Calculations on AlNi₇Si₂ in I4/mmm, No. 139 with r2SCAN meta-GGA yield a mean Bader charge (Ni) of -0.46 e, a mean Bader charge (Al) of 1.97 e and a mean Bader charge (Si) of 0.64 e. Calculations on Nb₅Si₂As in I4/mcm, No. 140 with r2SCAN meta-GGA (remark: metallic, and in good metals electrons carry most of the heat) yield a bulk over shear modulus of 1.66, a longitudinal sound speed of 6.90 km/s, a transverse sound speed of 3.99 km/s, a mean sound speed of 4.43 km/s, a Debye temperature of 521 K and a minimum lattice thermal conductivity of 1.3 W/(m K). Calculations on ReTlOBr₄ in C2/m, No. 12 with r2SCAN+rVV10 yield a plasma frequency of 2.01 eV, a rms Fermi velocity of 7.62 ×10⁵ m/s, a resistivity times mean free path of 92.9 ×10⁻¹⁶ Ω m², a lowest plasma frequency of 0.09 eV, a highest plasma frequency of 3.47 eV and a resistivity times mean free path along best axis of 31.0 ×10⁻¹⁶ Ω m². With r2SCAN meta-GGA, we obtain for ZrS in P4/nmm a states at the Fermi level per eV per atom of its element (Zr 4d) of 1.12 and a states at the Fermi level per eV per atom of its element (S 3p) of 0.11. With DFT (PBEsol), we obtain for KCsSe in P4/nmm, No. 129 a volume of 38.1 Å³/atom. With r2SCAN+rVV10, we obtain for a two-dimensional structure of ScOCl in Pmmn, No. 59 (1 layer) a cleavage energy of 0.21 J/m2. Calculations on Bi₂FeNb₆ in P-62m, No. 189 with r2SCAN+rVV10 yield a density of states within about 0.2 eV of the Fermi level of 0.710 states/eV per atom. With r2SCAN+rVV10, we obtain for a neutral Se vacancy in TlSe-type InGaSe2 in I4/mcm (Se-rich) (remark: Another defect let the crystal relax to a form that is 35 meV per atom lower, so the crystal is unstable at 0 K) a defect formation energy of 2.53 eV.